NaLiZnO2 in P3m1, #156 | PBEsol on HSE06 bands with spin–orbit coupling | μn (directional avg., T = 300 K) 130.2 cm² V⁻¹ s⁻¹ | μn (⊥ c, T = 300 K) 139.0 cm² V⁻¹ s⁻¹ | μe along c at 300 K 112.5 cm² V⁻¹ s⁻¹